Calculations on Cu$_3$WTe$_4$ in P$\bar{4}$3m with r²SCAN+rVV10 yield an electrons per atom (filled shells, Te 5p) of 4.4 and a band centre from the Fermi level (filled shells, Te 5p) of -4.25 eV.